DFT results

With HSE06 hybrid DFT, we obtain for CrHfSnO6 (space group P-31c) a largest magnitude of the magnetisation integrated over one Cr-centred atomic sphere of 1.70 Bohr magnetons. Calculations on Sr4LaMn5O13 (space group Pm) with HSE06 hybrid DFT yield a largest magnitude of the magnetisation integrated over one Mn-centred atomic sphere of 3.23 Bohr magnetons. With HSE06 hybrid DFT, we obtain for CaCuF4 (space group #140) a largest magnitude of the magnetisation integrated over one Cu-centred atomic sphere of 0.82 Bohr magnetons. With HSE06 hybrid DFT, we obtain for TlPbCo2Br8 (space group #148) a largest magnitude of the magnetisation integrated over one Co-centred atomic sphere of 2.61 Bohr magnetons and a largest magnitude of the magnetisation integrated over one Br-centred atomic sphere of 0.11 Bohr magnetons. Calculations on SrCoNbO5 (space group #15) with HSE06 hybrid DFT yield a largest magnitude of the magnetisation integrated over one Co-centred atomic sphere of 2.92 Bohr magnetons and a largest magnitude of the magnetisation integrated over one O-centred atomic sphere of 0.17 Bohr magnetons. With HSE06 hybrid DFT, we obtain for BaCr(PO4)2 (space group #12) a largest magnitude of the magnetisation integrated over one Cr-centred atomic sphere of 1.72 Bohr magnetons. With HSE06 hybrid DFT, we obtain for Cu3CdCl8 (space group C2/m) a largest magnitude of the magnetisation integrated over one Cu-centred atomic sphere of 0.67 Bohr magnetons and a largest magnitude of the magnetisation integrated over one Cl-centred atomic sphere of 0.14 Bohr magnetons. With HSE06 hybrid DFT, we obtain for KPbCuCl6 (space group #5) a largest magnitude of the magnetisation integrated over one Cu-centred atomic sphere of 0.67 Bohr magnetons, a largest magnitude of the magnetisation integrated over one Pb-centred atomic sphere of 0.18 Bohr magnetons and a largest magnitude of the magnetisation integrated over one Cl-centred atomic sphere of 0.17 Bohr magnetons. With HSE06 hybrid DFT, we obtain for Co2P5O15 (space group P2/c) a largest magnitude of the magnetisation integrated over one Co-centred atomic sphere of 2.91 Bohr magnetons. Calculations on Cu2MnZr8(PO4)12 (space group #2) with HSE06 hybrid DFT yield a largest magnitude of the magnetisation integrated over one Mn-centred atomic sphere of 4.44 Bohr magnetons. Calculations on K4U3PuO12 (space group #229) with HSE06 hybrid DFT yield a largest magnitude of the magnetisation integrated over one Pu-centred atomic sphere of 2.90 Bohr magnetons and a largest magnitude of the magnetisation integrated over one U-centred atomic sphere of 0.91 Bohr magnetons. Calculations on Sr3TaO6 (space group #12) with HSE06 hybrid DFT yield a largest magnitude of the magnetisation integrated over one O-centred atomic sphere of 0.29 Bohr magnetons.